Calculated properties

With r²SCAN+rVV10, we obtain for triclinic niobium trisulfide(10-2) (S-terminated, with a half layer of S and S beneath, from the bulk band edges) a surface ionization energy of 5.0 eV.

With r²SCAN+U, we obtain for ZnNiMnF6(110) [P42nm] a surface ionization energy of 6.7 eV.

With r²SCAN, we obtain for the (10-14) surface of GeSi [R-3m] a surface ionization energy of 5.0 eV.

Calculations on alpha-calcium nitride(111) (terminated by 3 Ca, with 3 Ca and 3 Ca beneath, from the bulk band edges) with HSE yield a surface ionization energy of 2.8 eV.

With HSE, we obtain for La3MoN5(112) [I4/mcm] (terminated by a half layer of La4N2, with 2 N beneath, from the bulk band edges) a surface ionization energy of 2.5 eV.

With r²SCAN, we obtain for the (001) surface of Ag2MgSnS4 [P-42m] (ending in half a plane of Ag over 2 S, from the bulk band edges) a surface ionization energy of 5.4 eV.

Calculations on the (11-1) surface of CuGaSeS [Cc] (ending in Cu over S, from the bulk band edges) with HSE yield a surface ionization energy of 5.8 eV.

With r²SCAN, we obtain for La3YO6(10-11) [R-3] (terminated by a half layer of Y, with O beneath, from the bulk band edges) a surface ionization energy of 4.1 eV.

Measurements on WSe2 (P63/mmc) find a surface ionisation energy of 5.3 eV ((0001) face, photoemission). Calculations on 3R-tungsten diselenide(0001) (Se-terminated, with W beneath, from the bulk band edges) with HSE yield a surface ionization energy of 5.1 eV.

Calculations on the (100) surface of Ag2SnS2Se [Cmc21] (6.1 Å film) with HSE yield a surface ionization energy of 6.4 eV.

With r²SCAN+rVV10, we obtain for MgHg4S5(001) [I-4m2] (terminated by a half layer of Hg, with S, Hg, S and Mg beneath, from the bulk band edges) a surface ionization energy of 5.7 eV.

With HSE, we obtain for Ca2Fe7O11(110) [C2/m] (terminated by O (out of FeO2), with Fe beneath, from the bulk band edges) a surface ionization energy of 4.4 eV.

Calculations on a Ga_Te× center (site 6 of 6) in a sheet of InGa2Te3 (36-atom simulation cell) with HSE03 (remark: doubtful) yield an ionization energy of 5.0 eV.

Calculations on the (001) surface of MnSeO3 (manganese selenite) [P21/c] (O-terminated, with Se beneath, from the bulk band edges) with r²SCAN+U yield a surface ionization energy of 5.9 eV.

Calculations on Ge5Si11(001) [Cm] (terminated by a half layer of Ge, with Ge and Ge beneath, from the bulk band edges) with r²SCAN yield a surface ionization energy of 4.6 eV.

With r²SCAN, we obtain for Sr7Al6ZrO18(11-20) [R-3] a surface ionization energy of 5.5 eV.